First-principles data

## amorphous Ge–O (33.3 at.% Ge and 66.7 at.% O), N at the O position, mean over sites
HSE06 results
remark: this method failed its lab check; a learned potential made the glass
Anderson effective correlation energy U for the 0 charge state: 1.62 eV